We ran r²SCAN on Li1 O3 V1 (P2₁/c) and found that its V/N is 11.7 Å3/atom.
We ran r2SCAN+U on La1 Mo2 O8 Sr1 (I4̄) and found that its Néel transition temperature is 2.4 K, its magnetic transition temperature from mean-field theory (MFT) is 5.7 K and its Curie–Weiss temperature is -4.0 K.